Calculated properties

| compound | symmetry | theory | remark | magnetic moment per formula unit [μB] |
|---|---|---|---|---|
| PbMgF4 | Cmc21 | r²SCAN | - | 0.00 |
| nitryl chloride | P2_12_12_1 | r2SCAN+D4 | - | 0.00 |
| silver scandium selenide (AgScSe2) | P3m1 | r²SCAN | - | 0.00 |
| intermetallic ReOs3 | P6_3/mmc | r²SCAN | - | 0.00 |
| intermetallic Mn3Co | Fm-3m | HSE | another spin order may be lower | 13.12 |
| intermetallic ScTiV2 | Fm-3m | GGA-PBEsol | - | 0.00 |
| nickel oxide (Ni6O7) | P-1 | r2SCAN+U | - | 0.00 |
| PbTeO3 | P41 | HSE06+D3 | - | 0.00 |
| Tl2TcClF5 | I4mm | r²SCAN | - | 0.00 |
| Ag2CdZn | P4/mmm | r2SCAN+rVV10 | - | 0.00 |
| lanthanum scandium niobium sulfide (LaSc2NbS6) | P-1 | r2SCAN+rVV10 | - | 0.00 |
| barium cadmium ruthenium oxide (Ba2CdRuO6) | C2/m | r²SCAN | - | 2.0 |
| cesium scandium chloride (CsScCl3) | P6_3/mmc | r2SCAN+rVV10 | - | 0.19 |
| zinc thiochromite | Imma | r²SCAN | the magnetic order is undecided | 6.00 |
| α-Eu2GeS4 | - | r²SCAN | - | 14.0 |
| YMn2Ge2C | P4/mmm | GGA-PBE | another spin order may be lower | 1.28 |